Simulation summary

WC run on TaNb2C3 (P-6m2) (remark: doubtful: it includes the strain energy of another functional's geometry) finished: formation energy = -0.3 eV/atom
MACE-MPA-0 (machine-learned potential) run on Mo2IrRh (P4/mmm) finished: formation energy = -0.2 eV/atom
SOGGA11 run on Ta7Si (I4/mmm) (remark: doubtful: it includes the strain energy of another functional's geometry) finished: formation energy = 0.0 eV/atom
r²SCAN+rVV10 run on Rb3U3TiS8 (R-3m) finished: formation energy = -1.7 eV/atom
rev-vdW-DF2 run on PtRhSe2IF (P-1) finished: formation energy = -0.6 eV/atom
MACE-MPA-0 (machine-learned potential) run on CaPb2Nb3O9 (P-3m1) finished: formation energy = -2.3 eV/atom
DFT-r2SCAN run on Ti8Si (C2/c) finished: formation energy = -0.2 eV/atom
r²SCAN+U run on Mn5SnO8 (I-4m2) finished: formation energy = -1.9 eV/atom
r²SCAN+rVV10 run on Cs2PtAu2 (Cmce) finished: formation energy = -0.3 eV/atom
DFT-r2SCAN run on Sc7N (Cmc21) finished: formation energy = -0.5 eV/atom
r²SCAN+D3(BJ) run on CsAuCaTe2 (Cmme) (remark: doubtful: it includes the strain energy of another functional's geometry) finished: formation energy = -1.1 eV/atom
DFT-r2SCAN run on Fe2GeO5 (C2/c) finished: formation energy = -1.7 eV/atom